crystal & symmetry & system & functional & remark & result \\
\hline
La3InO3 & C2/m & - & HSE06 & - & calculated bandgap energy 0.0 eV \\
BiSb7O19 & Pc & - & HSE06 & - & calculated bandgap energy 1.6 eV \\
Ca₄AsPO & I4mm, no. 107 & Li_{Ca} defect, 4b site (0, 0.5, 0.17) & HSE06 & - & (0/-) level relative to the valence band maximum 0.02 eV; (0/-) level's depth below the conduction band minimum 2.01 eV \\
Sr4Cu2O7 & P21/c & La on Sr's site, site 4e at 0.29 0.22 0.21, in equilibrium with the phases into which the crystal would decompose & r2SCAN with HSE06 band edges & further charges may be stable & formation energy (EF = Eg/2) -0.32 eV \\
GaAlP2 & P-4m2 & Mg on Ga's site & HSE06 & - & (0/-) level relative to the valence band maximum 0.06 eV; (0/-) level's depth below the conduction band minimum 2.23 eV \\
Ni12ZnGe3 & P4/mmm & - & r²SCAN & - & average Bader volume of Ni 10.8 Å³; average Bader volume of Zn 10.4 Å³; average Bader volume of Ge 12.3 Å³ \\
BaCa₃Ge₂ & Pmc2₁, no. 26 & for T = 300 K & r²SCAN & - & frequency at which the normalised accumulated lattice thermal conductivity for 100 nm crystallites reaches 50% 43 1/cm; frequency at which the normalised accumulated lattice thermal conductivity for 100 nm crystallites reaches 90% 131 1/cm \\
BaBiO(BO₃) & Pnma, no. 62 & for T = 600 K & r²SCAN & - & lattice thermal conductivity κL in the a direction 0.80 W/(m K); lattice thermal conductivity κl in the b direction 2.3 W/(m K); lattice thermal conductivity along the c axis 0.94 W/(m K) \\
a-SiB₁.₂₀₇N₁.₂₄₁ (mass density 2.561 g cm⁻³) & - & - & r2SCAN+rVV10 & a learned potential made the glass & calculated pressure 4.3 GPa \\
In₀.₁₈₇₅Al₀.₅Ga₀.₃₁₂₅P/Al₀.₃₁₂₅Ga₀.₆₈₇₅As₀.₆₂₅P₀.₃₇₅ interface on Al₀.₆₂₅Ga₀.₃₇₅P(001) & - & - & HSE06 + spin-orbit coupling & - & CBO (second layer − the first layer) 0.199 eV; VBO (first layer − the second layer) -0.517 eV; calculated band gap of the first layer 2.106 eV; calculated band gap of the second layer 1.788 eV \\
Ga2GeTe & I-42d & - & r2SCAN + spin-orbit coupling & The undoped crystal's own electrons and holes change the coefficient by 10 μV/K or more up to 10¹⁸ per cm³ at 900 K, and the second set's often at heavier doping and lower temperature too. Those values hang on the gap, and on giving electrons and holes the same relaxation time. r2SCAN usually makes a gap too narrow. HSE06 gives these bands a gap of 1.00 eV & S_undoped(600 K) with DOS scattering -524 uV/K; S_undoped(900 K) with DOS scattering -352 uV/K \\
Cs₂AgGa₃F₁₂ & R3̄m, no. 166 & - & r²SCAN & - & me* in the ab plane 0.53 m0; effective mass of electrons along the crystallographic c axis 0.54 m0 \\
Mg₆Sn₂Si & Immm, no. 71 & free holes & r2SCAN + spin-orbit coupling & The undoped crystal's own electrons and holes change the coefficient by 10 μV/K or more up to 10¹⁸ per cm³ at 300 K, up to 10¹⁹ at 600 K and up to 10²⁰ at 900 K, and the second set's often at heavier doping and lower temperature too. Those values, of which some even have their sign reversed, hang on the gap, and on giving electrons and holes the same relaxation time. r2SCAN usually makes a gap too narrow. HSE06 gives these bands a gap of 0.26 eV & maximum S²σ/τ at 300 K 10 ×10¹⁰ W/(m K² s); maximum S²σ/τ at 600 K 32 ×10¹⁰ W/(m K² s); maximum S²σ/τ at 900 K 59 ×10¹⁰ W/(m K² s) \\
CaAu2O4 & I41/a & Co on Ca's site & r2SCAN with HSE06 band edges & - & (+/0) level relative to the valence band maximum 1.07 eV; (+/0) level's depth below the conduction band minimum 2.28 eV \\
Sc₂InYN₄ & P4mm, no. 99 & - & PBEsol & - & softest optical mode frequency at q = 0 (negative if unstable) 106.8 1/cm; mean phonon thermal conductivity κph at a temperature of 300 K 9.727 W/(m K); phonon thermal conductivity κph in the plane normal to c at 300 K 11.16 W/(m K); κph ∥ c at 300 K 6.864 W/(m K); isotropic average of the lattice thermal conductivity tensor at 300 K in the absence of isotopic disorder 9.731 W/(m K) \\
GeN₂ & Pa3̄, no. 205 & in the unit cell of SiN₂ & HSE06 & - & calculated minimum direct energy gap 6.656 eV \\
MnFeGe & P-3m1 & (10-10) surface, ending in half a plane of Mn over FeGe & r²SCAN & - & azimuthally averaged tensile surface stress 1.2 N/m \\
P6/mmm YbSi2(11-21) on Pm-3m CsCl(110) & - & - & r2SCAN+rVV10 & this method failed a lab check: work of separation & ideal work of separation 0.474 J m-2 \\
La₂Cu₃GaGe₄ & P4̄m2, no. 115 & - & r²SCAN & - & electron occupation of the 4s subshell per gallium atom 1.0; DOS-weighted average of E − EF over occupied Ga 4s states -7.56 eV; electron occupation of the 4p subshell per gallium atom 2.1; DOS-weighted average of E − EF over occupied Ga 4p states -4.72 eV; electron occupation of the 4s subshell per germanium atom 1.4; DOS-weighted average of E − EF over occupied Ge 4s states -8.94 eV \\
metacinnabar (mercuric sulfide) & - & Pr_{Hg} defect, at the chemical potential limit most favorable to the defect & r2SCAN+rVV10 with HSE06 band edges & - & defect formation energy at the valence band maximum (q = +1) 0.41 eV; defect formation energy at the valence band maximum (q = 0) 0.80 eV \\
BaV₂SiO₈ & P3̄, no. 147 & for T = 300 K & r²SCAN & - & grain-interior phonon thermal conductivity parallel to a at 100 nm grain size 3.0 W/(m K); grain-interior phonon thermal conductivity parallel to b at 100 nm grain size 3.0 W/(m K); lattice thermal conductivity κL of an individual 100 nm crystallite along the c axis 1.6 W/(m K) \\
MgMnSi₂O₆ & C2/c, no. 15 & - & r2SCAN+U & - & rms vibrational amplitude of Si in the a direction at 298 K 0.066 Å; rms vibrational amplitude of Si in the b direction at 298 K 0.078 Å; r.m.s. amplitude of thermal vibration of Si along the c-axis at T = 298 K 0.064 Å; rms vibrational amplitude of O in the a direction at 298 K 0.088 Å; rms vibrational amplitude of O in the b direction at 298 K 0.100 Å; r.m.s. amplitude of thermal vibration of O along the c-axis at T = 298 K 0.082 Å \\
LaMnC₂ & Amm2, no. 38 & - & r²SCAN & - & hyperbolic bandwidth 0.10 eV; interband ε2 averaged over 800–2500 nm 6.4 \\
VZnGa2 & I-4m2 & - & r²SCAN & - & d ln μ/d ln V of the magnetic moment μ 1.07; bulk modulus of elasticity 120 GPa \\